Calculated properties

| compound | symmetry | functional | remark | total magnetic moment [μB per formula unit] |
|---|---|---|---|---|
| triclinic NaCaTi2VSiO10 | P1, No. 1 | r2SCANh | - | 0.00 |
| orthorhombic barium aluminum sulfide (BaAl4S7) | Pmn21, No. 31 | DFT-HSE06 | - | 0.00 |
| hexagonal Nb-Co compound NbCo3 | P63mc, No. 186 | DFT-r2SCAN | - | 5.0 |
| tetragonal FeVSbO6 | P42nm, No. 102 | r2SCANh | - | 0.00 |
| tetragonal lanthanum iridium tin antimonide (La2Ir4SnSb3) | P-4m2, No. 115 | DFT-r2SCAN | - | 0.00 |
| orthorhombic Ir-Al compound Ir2Al3 | Immm, No. 71 | DFT-r2SCAN | - | 0.00 |
| monoclinic CuGaTeS | Cc, No. 9 | r2SCAN+rVV10 | - | 0.00 |
| tetragonal Zr-Fe-Co compound Zr3Fe2Co | P4/mmm, No. 123 | DFT-r2SCAN | - | 2.0 |
| CaCoNiAs2 | I-4m2 | DFT-PBEsol | - | 0.85 |
| hexagonal gadolinium cobalt iodide (Gd2Co2I) | P-6m2, No. 187 | DFT-r2SCAN | - | 0.00 |
| trigonal cesium bismuth copper sulfide (CsBi2CuS4) | P-3m1, No. 164 | r2SCAN+rVV10 | - | 0.00 |
| orthorhombic cesium chromium oxide (Cs2CrO3) | Cmce, No. 64 | DFT-r2SCAN | - | 0.00 |
| KBeSb | P63/mmc | DFT-HSE06 | - | 0.00 |
| tetragonal gold gallium telluride (AuGaTe2) | I-42m, No. 121 | r2SCAN+rVV10 | - | 0.00 |
| Co3GeAl2 | P4/mmm | r2SCAN-L | another spin order may be lower | 1.50 |
| orthorhombic lithium thorium copper phosphide (LiThCuP2) | Pnma, No. 62 | DFT (LDA) | - | 0.00 |